DFT results

At the DFT (PBEsol) level, RbNa4AuP2 (R-3m) shows a formation energy per atom of -0.4 eV atom⁻¹.
At the DFT (PBEsol) level, Mg3Zn3SSe2Te3 (Pm) shows a formation energy per atom of -0.8 eV atom⁻¹.
According to r²SCAN+rVV10, tin selenide (SnSe5) (C2/m) has a formation energy per atom of -0.1 eV atom⁻¹.
At the r²SCAN+rVV10 level, yttrium niobium oxide (YNbO3) (Pca21) shows a formation energy per atom of -3.4 eV atom⁻¹.
According to BEEF-vdW, barium ruthenium arsenide (BaRuAs) (P4/nmm) has a formation energy per atom of -0.6 eV atom⁻¹.
According to DFT (r2SCAN), scandium niobium oxide (ScNb2O6) (P42/mnm) has a formation energy per atom of -3.1 eV atom⁻¹.
According to mBEEF, lutetium tantalum nitride (LuTaN2) (P63/mmc) has a formation energy per atom of -1.5 eV atom⁻¹.
According to hybrid DFT (HSE06), intermetallic La4RuAu3 (Pmm2) has a formation energy per atom of -0.7 eV atom⁻¹.
At the DFT (r2SCAN) level, silver copper aluminum selenide (AgCuAl2Se4) (I-4) shows a formation energy per atom of -0.7 eV atom⁻¹.
At the r²SCAN+rVV10 level, C11H16O8 (P21) shows a formation energy per atom of -0.5 eV atom⁻¹.
At the r²SCAN+rVV10 level, Li2AgBr2Cl (Cmc21) shows a formation energy per atom of -1.4 eV atom⁻¹.
At the PET-OMat-S (machine-learned potential) level, intermetallic BaCa2Sn (Cmcm) shows a formation energy per atom of -0.5 eV atom⁻¹.
According to DFT (r2SCAN), SrGeO3 (P212121) has a formation energy per atom of -2.5 eV atom⁻¹.
At the DFT (r2SCAN) level, PtSbSe (Pmn21) shows a formation energy per atom of -0.5 eV atom⁻¹.
According to PBEsol+D3(BJ), Ca2GeAs2 (Cmc21) (remark: doubtful: it includes the strain energy of another functional's geometry) has a formation energy per atom of -0.9 eV atom⁻¹.
According to TM, ordered Hf0.75Zr0.25O2 (P-42m) (remark: doubtful: it includes the strain energy of another functional's geometry) has a formation energy per atom of -3.6 eV atom⁻¹.
At the r²SCAN+rVV10 level, cesium silver lead chloride (Cs3Ag2PbCl9) (P-3m1) shows a formation energy per atom of -1.5 eV atom⁻¹.
At the r²SCAN+rVV10 level, Tl4Sb2S5 (Cm) shows a formation energy per atom of -0.4 eV atom⁻¹.
At the DFT (r2SCAN) level, strontium zinc gallium germanide (SrZnGa2Ge) (Imm2) shows a formation energy per atom of -0.4 eV atom⁻¹.
At the DFT (r2SCAN) level, ordered Ba0.6Ca0.4O (R-3m) shows a formation energy per atom of -2.8 eV atom⁻¹.
According to optB86b-vdW, sodium barium lead telluride (Na4Ba2Pb2Te3) (R-3m) has a formation energy per atom of -1.0 eV atom⁻¹.
At the DFT (r2SCAN) level, ZrWB4 (Cmmm) shows a formation energy per atom of -0.6 eV atom⁻¹.
At the DFT (r2SCAN) level, FeAl3Si2 (Pbcn) shows a formation energy per atom of -0.1 eV atom⁻¹.
According to MS2, pyrite-type zinc disulfide has a formation energy per atom of -0.4 eV atom⁻¹.
According to r²SCAN+rVV10, AgMg2AlS4 (I-42m) has a formation energy per atom of -1.3 eV atom⁻¹.
At the DFT (r2SCAN) level, strontium gold scandium oxide (SrAu3Sc4O12) (Im-3) shows a formation energy per atom of -2.3 eV atom⁻¹.
At the DFT (PBEsol) level, Cu4S3 (R-3m) shows a formation energy per atom of -0.2 eV atom⁻¹.
According to DFT (r2SCAN), TbMo6Se8 Chevrel phase has a formation energy per atom of -0.8 eV atom⁻¹.
According to r²SCAN+rVV10, gadolinium cuprate (Gd2CuO4) (I4/mmm) has a formation energy per atom of -2.9 eV atom⁻¹.
According to DFT (r2SCAN), thallium palladium selenide (TlPd2Se3) (P-3m1) has a formation energy per atom of -0.5 eV atom⁻¹.
At the DFT (r2SCAN) level, Ca3Cu2Si3 (Cmcm) shows a formation energy per atom of -0.5 eV atom⁻¹.
At the r²SCAN+rVV10 level, BaYBi (I4/mmm) shows a formation energy per atom of -0.9 eV atom⁻¹.